First-principles data

HfZrMoRh (space group P4mm), at 3 GPa by r2SCAN → lowest optical phonon at the zone centre (negative if imaginary) 94.24 cm⁻¹
Sc5Nb2O12 (space group C2/m), -0.5% biaxial strain in the (100) plane by r2SCAN → lowest optical phonon at the zone centre (negative if imaginary) 101.0 cm⁻¹
A15 Mo3Al (space group Pm-3n) by EAM (force field) → lowest optical phonon at the zone centre (negative if imaginary) 158.2 cm⁻¹
tetragonal WNi<sub>6</sub>Zn intermetallic (space group P4/mmm) by PBEsol → lowest optical phonon at the zone centre (negative if imaginary) 136.5 cm⁻¹
orthorhombic SrPtNi intermetallic (space group Imma) by HSE06 → lowest optical phonon at the zone centre (negative if imaginary) 83.13 cm⁻¹
orthorhombic molybdenum tungsten silicide MoWSi<sub>4</sub> (space group Cmmm), fixed MoWGe<sub>4</sub> cell by PET-MAD-S 1.6 (machine-learned potential) → lowest optical phonon at the zone centre (negative if imaginary) 138.5 cm⁻¹
rhombohedral magnesium metagermanate (space group R32) by PBEsol → lowest optical phonon at the zone centre (negative if imaginary) 207.3 cm⁻¹, mean electronic relative permittivity 3.871, mean lattice thermal conductivity at 300 K 14.31 W/(m K), lattice thermal conductivity across the c axis at 300 K 13.17 W/(m K), lattice thermal conductivity along the c axis at 300 K 16.60 W/(m K), mean lattice thermal conductivity at 300 K with a single isotope of each element 14.60 W/(m K)
rock-salt strontium oxide, -2.4% (110) biaxial strain by r2SCAN → lowest optical phonon at the zone centre (negative if imaginary) 214.4 cm⁻¹
orthorhombic TiNb<sub>2</sub> intermetallic (space group Cmmm) by PET-OMat-S (machine-learned potential) → lowest optical phonon at the zone centre (negative if imaginary) 76.11 cm⁻¹
monoclinic copper cadmium indium selenide CuCd<sub>2</sub>InSe<sub>4</sub> (space group Cm), -1% (010) biaxial strain by SevenNet-0 (machine-learned potential) → lowest optical phonon at the zone centre (negative if imaginary) 30.22 cm⁻¹
BaSrCuAs2 (space group Cmc21), +1.5% shear strain between [001] and [010] by PET-MAD-S 1.6 (machine-learned potential) (remark: doubtful: it relaxed to a cell whose proportions differ from the given one's by over 8%) → lowest optical phonon at the zone centre (negative if imaginary) -64.36 cm⁻¹
rhombohedral Be<sub>5</sub>SSe<sub>4</sub> (space group R3m) by SevenNet-l3i5+D3(BJ) (machine-learned potential) → lowest optical phonon at the zone centre (negative if imaginary) 60.40 cm⁻¹
GaAlP2 (space group R3m), +0.75% biaxial strain in the (0001) plane by r2SCAN → lowest optical phonon at the zone centre (negative if imaginary) 93.01 cm⁻¹
monoclinic C<sub>2</sub>H<sub>6</sub>Br<sub>2</sub>SSe (space group P2<sub>1</sub>/c) by rVV10 → lowest optical phonon at the zone centre (negative if imaginary) 12.60 cm⁻¹
monoclinic AsNb<sub>3</sub>Si<sub>5</sub> (space group C2) by PET-OMat-S (machine-learned potential) → lowest optical phonon at the zone centre (negative if imaginary) 148.5 cm⁻¹
CsPdBr3 (space group C2/m) by HSE06 → lowest optical phonon at the zone centre (negative if imaginary) 17.38 cm⁻¹